## CdI2-type RhTe2
DFT-LDA results
cell volume V: 68.56 Å³
number of atoms in the cell: 3

## YHfIr2 (space group Immm)
r2SCAN+SOC results
volume of the unit cell: 148.4 Å³
number of formula units Z: 2

## orthorhombic As1 Mg1 Ni2 P1 (space group Fmm2)
DFT-LDA results
unit cell volume: 276.1 Å³
number of formula units Z: 4

## cubic Cu1 In1 Ir1 Ta1 (space group F-43m)
vdW-DF-C09 results
volume of the conventional unit cell (Z = 4): 253.3 Å³